According to r2SCAN, BaCaTiO4 [P21/m] has a magnitude of the Ca quadrupole coupling constant of 2.06 MHz, a highest pure quadrupole resonance frequency of calcium of 0.437 MHz, a Vzz at the Ti nucleus of -4.13 ×10²¹ V/m², an electric field gradient asymmetry η at the titanium nucleus of 0.79, a magnitude of the Ti quadrupole coupling constant of 24.6 MHz and a highest pure quadrupole resonance frequency of titanium of 4.93 MHz.

At the r2SCAN level, Y3Sc4 [Immm] shows a magnetic moment per atom of 0.00 Bohr magnetons per atom.

According to r²SCAN shifted to the HSE06 gap, RbNa2MnH6 [P2_1/c] has a refractive index at 589 nm at 61° to the c axis of 1.80, a refractive index at 589 nm for light polarized at 25° to a of 1.81 and a refractive index at 589 nm in a direction 6° from the b axis of 1.84.

According to r2SCAN, Yb2Zr4O11 [Cm] has an E_form of -3.68 eV per atom.

According to r²SCAN+rVV10, LaMg3As3 [R-3] (remark: without LO-TO splitting) has a top zone-centre optical mode of 310 cm⁻¹.

According to r2SCAN, MgCrN2 [P63/mmc] has a ∂Eg/∂p of -11.8 meV/GPa, a theoretical volume deformation potential of the band gap aV of 2.47 eV, a theoretical direct band gap deformation potential ∂Eg,dir/∂ln V of 0.70 eV, a logarithmic derivative of the magnetic moment with respect to volume of 5.74 and a bulk modulus of elasticity of 210 GPa.

According to r²SCAN+rVV10 with HSE06 band edges, CaCN2(01-12) (R-3m) grown on Cu2O(110) (Pn-3m) has a valence-band offset (CaCN2 minus Cu2O) of -1.09 eV and a conduction-band offset (CaCN2 minus Cu2O) of 1.82 eV.

As measured, GeO2 (rutile, P42/mnm) has an optical gap of 5.35 eV (direct-allowed transition). According to HSE06, GeO2 [Fdd2] has a theoretical Eg^dir of 5.59 eV.

At the r2SCAN level, Au2ZnGa [P4/mmm] shows an Au 5d partial density of states at the Fermi level per eV per Au atom of 0.075, a Zn 3d partial density of states at the Fermi level per eV per Zn atom of 0.006, a Ga 4s partial density of states at the Fermi level per eV per Ga atom of 0.16 and a Ga 4p partial density of states at the Fermi level per eV per Ga atom of 0.29.

According to r2SCAN, Bi2Te2O5(TeO3)2 [P2_1/c] has a highest infrared-active longitudinal optical mode frequency of 771 cm⁻¹.

At the PBEsol level, Sr4Mg3Al(110) [P4/mmm] (8.6 Å thick film) (remark: doubtful) shows a D(E) averaged from about 0.2 eV below to about 0.2 eV above EF of 1.101 states/eV per atom.

According to r²SCAN+rVV10 shifted to the HSE06 gap, Ag2FeSnSe4 [Pmn2_1] has a theoretical onset–gap separation (E_onset − E_gap) of 0.06 eV, a direct optical absorption onset E_onset at 10 μm⁻¹ of 1.39 eV, a coefficient of direct absorption for 589 nm light of 15 per μm and a photovoltaic efficiency limit of a 0.5 μm film from direct optical transitions of 28.8 %.

According to r²SCAN+rVV10, SrBi2O4 [R-3m] has a conduction-band density-of-states effective mass of 5.1 m_e, a CB effective density of states at 300 K of 2.9e+20 cm^-3, a CB1–CB2 separation of 1.06 eV, a hole effective mass mp* of 1.8 m_e, an effective hole mass for density of states calculations of 6.5 m_e and a VB effective density of states at 300 K of 4.2e+20 cm^-3.

According to r2SCAN, Ag3AsS4 [Pmn2_1] has an E_form of -0.15 eV per atom.

According to HSE06, BaSe2S [P-42_1m] (-1% [100] uniaxial strain) has a volume per atom of 28.0 Å³/atom.

At the PBEsol level, NiAs-type MgTe (+0.5% (0001) biaxial strain) shows a softest optical mode frequency at q = 0 (negative if unstable) of 93.12 cm⁻¹, an average electronic part of the relative permittivity of 9.079 and a mean long-wavelength refractive index of 3.013.